Calculated properties

Cs2 O4 U1 (space group I4/mmm); DFT (r2SCAN); bulk modulus B 47 GPa
alpha-CaAlF5 (space group C2/c), Al on Ca's site; r²SCAN with HSE06 band edges (remark: further charges may be stable); (+/-) CTL above the VBM 8.05 eV; (+/-) CTL below the CBM 1.58 eV
film of KLaTe2 (01-12) on CaPdF6 (11-20); r²SCAN+rVV10; work of separation W_sep 2.89 J m⁻²; minimum interfacial distance 2.21 angstrom; interface dipole -1.62 eV
60ZrO2-34.7HfO2-5.3Nb2O5 glass (mol%); r²SCAN+rVV10 (remark: a learned potential made the glass); high-frequency dielectric constant ε∞ 4.60; static permittivity εs 22.2
Cr1 K2 O12 Te3 (space group C2/m); DFT (r2SCAN); calculated bandgap 0.41 eV
CaZn5 (space group P6/mmm); DFT (r2SCAN); mass density 5.98 g/cm^3; ΔE vs. competing phases -20 meV per atom; cohesive energy Ec 1.83 eV atom⁻¹; density of states at the Fermi energy 0.31 per eV per atom
HfPd4Al5 (space group P4/mmm); DFT (r2SCAN); R(450 nm) 41 %; R(550 nm) 50 %; R(633 nm) 60 %; R(650 nm) 61 %
Al1 C1 Nb3 (space group Cmcm), neutral missing carbon atom (VC), 30-atom cell, from the pure elements; hybrid DFT (HSE06) (remark: doubtful: it includes the strain energy of another functional's geometry); E_f 2.66 eV
MgIrO4 (space group P2/c), (010) surface; DFT (r2SCAN); surface energy per unit area 0.92 J m⁻²
Al1 Ga2 Ti3 (010) (space group Cmmm), TiGa-terminated, with TiAl beneath; DFT (r2SCAN); surface energy per unit area 1.55 J m⁻²
Co2 Ni1 Sn4 (space group R-3m), on the lattice of Co2AgSn4; DFT (r2SCAN); lowest ω_opt(Γ) (< 0 if imaginary) 79.86 cm-1
As1 La1 Pd1 (space group I4_1md); hybrid DFT (HSE06); lowest ω_opt(Γ) (< 0 if imaginary) 46.11 cm-1
zinc-blende ZnS (space group F-43m), Cl on S's site next to interstitial H; hybrid DFT (HSE06) (remark: Cl_S–H_i(+2) is lower with its parts further apart; shallow levels aren't counted); maximum stable defect charge q 2 e
Al2 Ga1 Ta1 (space group I4/mmm); the RPA on the bulk modulus (on r²SCAN's orbitals); B0 (RPA) 137 GPa
As2 Cu1 Ga3 Te2 (space group P-4m2); r²SCAN+rVV10; energy above the convex hull 16 meV per atom; cohesive energy Ec 3.41 eV atom⁻¹; mass density 5.71 g/cm^3; SOC-corrected formation energy -0.360 eV atom⁻¹
Br1 H1 Tl1 (space group Immm); r²SCAN+rVV10; EFG tensor eigenvalue Vzz for Br 1.08 ×10²¹ V/m²; bromine electric field gradient (EFG) asymmetry parameter 0.65; magnitude of e²qQ/h at the Br site 8.06 MHz; Br NQR frequency ν_NQR (highest line) 4.30 MHz
Al2 La1 Pd1 Pt1 (space group P4/nmm); DFT (r2SCAN); mass density 8.38 g/cm^3
CaCl2 (space group P-3m1); PET-OMat-S+D3(BJ) (machine-learned potential); Tr(κL)/3 at room temperature 4.332 W/(m·K); κL (⊥ c, 300 K) 5.958 W/(m·K); c-axis lattice thermal conductivity at room temperature 1.079 W/(m·K); average lattice thermal conductivity of the isotopically pure crystal at room temperature 4.397 W/(m·K); vs measured: CaCl2 (Pnnm): thermal conductivity 0.04 W/(cm K)
Ca4 Pt2 Sr1 (space group P2_1/m); DFT (r2SCAN); EFG tensor eigenvalue Vzz for Sr 3.60 ×10²¹ V/m²; strontium electric field gradient (EFG) asymmetry parameter 0.77; magnitude of e²qQ/h at the Sr site 26.6 MHz; Sr NQR frequency ν_NQR (highest line) 4.21 MHz
beta-RbCuC2; DFT (PBEsol); lowest ω_opt(Γ) (< 0 if imaginary) 39.89 cm-1; relative permittivity εr (electronic contribution, averaged over directions) 3.810; long-wavelength index of refraction (isotropic average) 1.952; birefringence Δn (ne − no) 0.777
Ag1 Ca1 La1 (space group P-62m); DFT (r2SCAN); magnitude of e²qQ/h at the La site 17.2 MHz; La NQR frequency ν_NQR (highest line) 3.29 MHz
H1 N24 O8 Sc32 (space group Fmm2), no spin; DFT (r2SCAN); E_form -2.45 eV atom⁻¹
Cu2FeSiSe4 (space group I-42m); DFT (r2SCAN); VB1–VB2 splitting in the spin channel of the VBM 0.00 eV
O3 Pd1 Ti1 (space group R-3); r²SCAN+U; magnetic moment 0.00 μ_B/atom